Calculated properties

monoclinic La2MgPdO6 [P21/c, monoclinic], hole-type charge carriers by r2SCAN with spin–orbit coupling => peak thermoelectric power factor per relaxation time at 300 K 12 ×10¹⁰ W/(m K² s), peak thermoelectric power factor per relaxation time at 600 K 17 ×10¹⁰ W/(m K² s), peak thermoelectric power factor per relaxation time at 900 K 17 ×10¹⁰ W/(m K² s)
CaTa2O6 [C2/m], holes by HSE06 with spin–orbit coupling => peak thermoelectric power factor per relaxation time at 300 K 16 ×10¹⁰ W/(m K² s), peak thermoelectric power factor per relaxation time at 600 K 35 ×10¹⁰ W/(m K² s), peak thermoelectric power factor per relaxation time at 900 K 42 ×10¹⁰ W/(m K² s)
orthorhombic Sr2ZnP2 [Cmc21, orthorhombic], hole-type charge carriers by r2SCAN with spin–orbit coupling => maximum S²σ/τ at 300 K for abs(S) ≥ 100 μV/K 3.7 ×10¹⁰ W/(m K² s), maximum S²σ/τ at 600 K for abs(S) ≥ 100 μV/K 16 ×10¹⁰ W/(m K² s)
full-Heusler Ba2AuSb, hole-type charge carriers by r2SCAN with spin–orbit coupling (remark: The undoped crystal's own electrons and holes change the coefficient by 10 μV/K or more up to 10¹⁹ per cm³ at 900 K, and the second set's often at heavier doping and lower temperature too. Those values hang on the gap, and on giving electrons and holes the same relaxation time. r2SCAN usually makes a gap too narrow. HSE06 gives these bands a gap of 0.90 eV) => peak thermoelectric power factor per relaxation time at 300 K 30 ×10¹⁰ W/(m K² s), peak thermoelectric power factor per relaxation time at 600 K 81 ×10¹⁰ W/(m K² s), peak thermoelectric power factor per relaxation time at 900 K 120 ×10¹⁰ W/(m K² s)